Calculated properties

Nd5CoTe2 (space group #140), double counting: fixed, bands: r2scan, kelvin: 600
functional: r²SCAN+DMFT at 600 K with a fixed double counting
remark: with mostly assumed scattering
paramagnet's electronic thermal conductivity at 600 K by DMFT: 9.8 W/(m K)